Task: estimate the r²SCAN result for Pt3Ca2GeSi4 (P-4m2, #115).
Answer: formation energy -0.8 eV atom⁻¹